With rev-vdW-DF2, we obtain for WSTe [R3m] a unit cell volume (hexagonal axes, Z = 3) of 193.6 Å³.
With rigid-ion Morse (force field), we obtain for TiSn2O6 [P-31m] a unit cell volume (Z = 1) of 101.8 Å³ and a volume per atom of 11.31 Å³.
Calculations on W4NbC5 [I4/mmm] with PBE yield a unit cell volume (Z = 2) of 213.2 Å³.
Calculations on Co5PtNi2 [I4/mmm] with PBEsol yield a unit cell volume of 177.3 Å³, a number of atoms in the cell of 16 and a volume per atom of 11.08 Å³.
With PET-MAD-S 1.6 (machine-learned potential), we obtain for Ti4GeC2Se [P-6m2] a unit cell volume of 107.2 Å³, a number of atoms in the cell of 8 and a volume per atom of 13.40 Å³.
With MS-PBEl, we obtain for La2Pd4GaAl3 [P-4m2] a unit cell volume of 196.1 Å³ and a number of formula units Z of 1.
With r²SCAN, we obtain for B11 TiAg a unit cell volume (4 atoms) of 68.50 Å³.
Calculations on Rb2Sr2W3O12 [R-3] with r²SCAN yield a unit cell volume (hexagonal axes) of 746.7 Å³ and a number of atoms in the cell of 57.